Simulation summary

Formula & Symmetry & Theory & Result \\
\hline
LaMn2B6 & Immm & DFT-r2SCAN & unit cell volume (18 atoms) 174.1 Å³ \\
C10H6Cl2N2S2 & P-1 & rVV10 & unit cell volume 540.7 Å³; number of atoms in the cell 44 \\
La5ZnPb3 & P63/mcm & r2SCAN+SOC & unit cell volume 579.8 Å³; number of formula units Z 2 \\
Ta & Im-3m & EAM (force field) & unit cell volume (2 atoms) 36.02 Å³ \\
Ta$_3$SnO$_8$ & P2 & DFT-r2SCAN & unit cell volume 153.7 Å³; number of atoms in the cell 12 \\
TiCoNiCu & Pmmm & SevenNet-0 (machine-learned potential) & unit cell volume 47.88 Å³; number of formula units Z 1 \\
ZrAuZn2 & F-43m & PET-OMat-S (machine-learned potential) & unit cell volume (Z = 4) 277.9 Å³ \\
La$_4$Zn & I4/mmm & DFT-r2SCAN & unit cell volume 337.2 Å³; number of formula units Z 2; volume per atom 33.72 Å³ \\
Sr$_3$YIrO$_6$ & R$\bar{3}$c & DFT-r2SCAN & unit cell volume (hexagonal axes, Z = 6) 943.8 Å³; volume per atom 14.30 Å³ \\
Bi$_2$STe$_2$ & R3m & SevenNet-l3i5+D3(BJ) (machine-learned potential) & unit cell volume (hexagonal axes, Z = 3) 452.2 Å³; volume per atom 30.15 Å³ \\
Sr$_2$Pd$_3$Al$_4$Ge & P$\bar{4}$m2 & DFT-r2SCAN & unit cell volume (Z = 1) 202.6 Å³; volume per atom 20.26 Å³ \\
In$_2$Ga$_2$AsP$_3$ & R3m & SevenNet-0 (machine-learned potential) & unit cell volume (hexagonal axes) 585.0 Å³; number of formula units Z 3 \\
Pb$_2$HfTiO$_6$ & P4mm & PBE+U & unit cell volume 138.3 Å³; number of atoms in the cell 10; volume per atom 13.83 Å³ \\
B2NP & P3m1 & DFT-HSE06 & unit cell volume 34.64 Å³; number of atoms in the cell 4 \\
TaRuO$_4$ & Cmmm & CHGNet 0.3.0 (machine-learned potential) & unit cell volume 139.1 Å³; number of formula units Z 2 \\
SrCaAs$_2$ & P$\bar{6}$2m & r2SCAN+rVV10 & unit cell volume (12 atoms) 339.5 Å³ \\
Ti4InAlN2 & P-6m2 & MACE-MPA-0 (machine-learned potential) & unit cell volume 111.1 Å³; number of formula units Z 1; volume per atom 13.88 Å³ \\
Mg$_6$HfN$_2$ & P$\bar{3}$m1 & DFT-r2SCAN & unit cell volume (Z = 1) 156.4 Å³ \\
barium tellurite (BaTeO$_3$) & R3m & DFT-r2SCAN & unit cell volume (hexagonal axes, 15 atoms) 277.7 Å³ \\
La$_2$Mo$_6$S$_9$ & P$\bar{1}$ & DFT-r2SCAN & unit cell volume (17 atoms) 349.2 Å³ \\
Sc$_3$TlIn$_2$Te$_6$ & C2/m & DFT-r2SCAN & unit cell volume 749.0 Å³; number of formula units Z 2; volume per atom 31.21 Å³ \\
Ta$_3$NbRu$_3$Co & Amm2 & DFT-PBEsol & unit cell volume (16 atoms) 241.7 Å³; volume per atom 15.11 Å³ \\
InBiO2 & R-3m & DFT (LDA) & unit cell volume (hexagonal axes, 12 atoms) 197.5 Å³ \\
ω-zirconium & - & PET-OMAD-S (machine-learned potential) & unit cell volume (3 atoms) 66.80 Å³ \\
VCr$_2$ & I4/mmm & DFT-PBEsol & unit cell volume 69.79 Å³; number of formula units Z 2 \\
YAgS$_2$ & P2$_1$2$_1$2$_1$ & DFT-r2SCAN & unit cell volume 355.7 Å³; number of atoms in the cell 16 \\
Sr2SbBr & I41/amd & DFT-HSE06 & unit cell volume 588.6 Å³; number of atoms in the cell 16 \\
PbZn$_3$Se$_3$Te & R3m & DFT (LDA) & unit cell volume (hexagonal axes, 24 atoms) 631.1 Å³ \\
ZrTi$_3$C$_2$S$_2$ & P3m1 & optB88-vdW & unit cell volume 106.4 Å³; number of atoms in the cell 8; volume per atom 13.30 Å³ \\
ScInAl2O6 & R3 & DFT-PBE & unit cell volume (hexagonal axes) 308.8 Å³; number of formula units Z 3 \\
Rb3PuNb2O8 & P-3m1 & r2SCAN+U & unit cell volume (Z = 1) 270.8 Å³ \\
LaN$_2$ & C2/c & DFT-r2SCAN & unit cell volume (12 atoms) 175.8 Å³ \\